{"compound": "Ca2Co2NiGe2", "space_group": "No. 51", "method": "GGA-PBE", "unit cell volume (Z = 2) [Å³]": 254.1}
{"compound": "Y2Cu2S5", "space_group": "No. 84", "method": "r²SCAN", "unit cell volume (Z = 2) [Å³]": 362.7}
{"compound": "ordered Hf0.5Ti0.5N", "space_group": "No. 194", "method": "GGA-PBEsol", "unit cell volume [Å³]": 83.65, "number of atoms in the cell": 8, "volume per atom [Å³]": 10.46}
{"compound": "AgAlSeSO8", "space_group": "No. 8", "method": "MACE-MPA-0 (machine-learned potential)", "unit cell volume [Å³]": 337.1, "number of atoms in the cell": 24}
{"compound": "Mg2GeSiN4", "space_group": "No. 31", "method": "r²SCAN+rVV10", "unit cell volume [Å³]": 177.0, "number of formula units Z": 2}
{"compound": "VZn2CdGa3", "space_group": "No. 12", "method": "PET-MAD-S 1.6 (machine-learned potential)", "unit cell volume [Å³]": 234.0, "number of atoms in the cell": 14, "volume per atom [Å³]": 16.71}
{"compound": "Rb2Cr2O7", "space_group": "No. 2", "method": "r²SCAN", "unit cell volume (Z = 2) [Å³]": 391.6, "volume per atom [Å³]": 17.80}
{"compound": "AuI", "space_group": "No. 138", "method": "PET-OMATPES (a learned potential that was trained on r²SCAN), at its own relaxed structure and not DFT's", "unit cell volume (8 atoms) [Å³]": 274.2, "volume per atom [Å³]": 34.27}